Computed values

RbAt (#225) | r²SCAN shifted to the HSE06 gap + SOC | onset of direct absorption at 10 per μm: 4.41 eV | direct absorption at 589 nm: 0.00 per μm | efficiency of an ideal solar cell 0.5 μm thick by direct absorption: 3.1 %